Cs2H6NaSc (Fm-3m) was studied in r2SCAN meta-GGA, where its lowest ω_opt(Γ) (< 0 if imaginary) equals 70.03 cm⁻¹, its average ε∞ equals 3.264, its zero-frequency electronic refractive index (directional average) equals 1.806 and its linear birefringence (e-ray index minus o-ray index) equals 0.000. Nb4Rh4SbSn3 (P-43m) (-1% biaxial strain in the (111) plane) was studied in PET-OMat-S (machine-learned potential), where its lowest ω_opt(Γ) (< 0 if imaginary) equals 93.51 cm⁻¹.